Simulation summary

BiAg5F8 [I-4m2, no. 119] by r2SCAN (remark: signs depend on the cell's orientation) -> ionic contribution to the electro-optic coefficient r51 0.03 pm/V, ionic contribution to the electro-optic coefficient r13 -0.69 pm/V
Y3Si6N11 [P4bm] by r2SCAN (remark: signs depend on the cell's orientation) -> ionic contribution to the electro-optic coefficient r13 -1.32 pm/V, ionic contribution to the electro-optic coefficient r33 -1.81 pm/V, ionic contribution to the electro-optic coefficient r51 -0.08 pm/V
CuMg2GaSe4 [I-42m] by r2SCAN (remark: signs depend on the cell's orientation) -> ionic contribution to the electro-optic coefficient r63 0.92 pm/V, ionic contribution to the electro-optic coefficient r41 -0.19 pm/V
sulvanite Cu3NbTe4 [P-43m] by r²SCAN and r²SCAN+rVV10 (remark: signs depend on the cell's orientation) -> ionic contribution to the electro-optic coefficient r41 -0.36 pm/V